First-principles data

| Formula | Symmetry | Method | Effective density of valence states at 300 K [per cm³] | Distance to the next valence band of its spin [eV] | Distance to the valence top of the other spin [eV] |
|---|---|---|---|---|---|
| FeV2S4 | P1 | r2SCAN meta-GGA | 1.5e+20 | 0.08 | 0.04 |
| Tl2HgUCl6 | P1 | r²SCAN+U | 7.3e+20 | 0.01 | 0.37 |
| Na3AmF8 | I4/mmm | r2SCAN meta-GGA | 4.4e+20 | 0.58 | 0.68 |
| K2YbMoO4(PO4) | Ibca | r2SCAN meta-GGA | 8.2e+20 | 0.00 | 0.25 |